Computed values

| Crystal | Symmetry | System | Method | Remark | Result |
|---|---|---|---|---|---|
| MnCr2MoO8 | Cmmm | - | hybrid DFT (HSE06) | - | computed Eg 0.00 eV |
| BaMg2BiSb | P3m1 | - | r²SCAN and r²SCAN+rVV10 | - | static εr 15.1 |
| Sr3BiN (110) grown on CaTiO3 (100) | - | - | r²SCAN+rVV10 with HSE06 band edges | - | ΔEv (Sr3BiN relative to CaTiO3) 3.80 eV; ΔEc (Sr3BiN relative to CaTiO3) 0.59 eV |
| intermetallic PtNi2 | Cmcm | (010)-oriented surface, t_film = 11.0 Å | DFT (LDA) | - | average DOS within approximately ±0.2 eV of the Fermi level 1.683 states/eV per atom; largest local spin magnetic moment μ_spin 0.724 μB |
| intermetallic La5MgAl3 | P63/mcm | - | DFT (r2SCAN) | - | real relative permittivity (n² − k²) at 633 nm -5.9; imaginary part of the dielectric function at 633 nm 22 |
| MgHg5Se4Te2 | P3m1 | - | PET-OMat-S (machine-learned potential) | - | lowest q = 0 optical phonon frequency ν_opt (minus sign if imaginary) 13.61 1/cm |
| film of ErAs on CdTe (110) | - | - | r²SCAN with HSE06 band edges | this method failed a lab check: a barrier's change between two contacts on one III–V crystal; this method failed a lab check: a barrier's change between two nitrides or other such compounds on Si or Ge; 4f levels left out | electron Schottky barrier -0.0505 eV; hole Schottky barrier 1.29 eV |
| intermetallic La2Pd4CuSn3 | P-4m2 | - | DFT (r2SCAN) | - | imaginary part of the interband dielectric function at 0.5 eV 84; imaginary part of the interband dielectric function at 0.75 eV 37; imaginary part of the interband dielectric function at 1 eV 23; imaginary part of the interband dielectric function at 1.25 eV 18; imaginary part of the interband dielectric function at 1.5 eV 14; imaginary part of the interband dielectric function at 2 eV 13 |